Calculated properties

Mo₂SiSe₂S₄ in C2/m was studied in optB86b-vdW, where its volume of the conventional unit cell (Z = 4) equals 680.4 Å³.
Tl2AgNbS4 in Fddd was studied in r²SCAN+rVV10, where its volume of the conventional unit cell equals 1700 Å³, its number of formula units Z equals 8 and its volume per atom equals 26.56 Å³.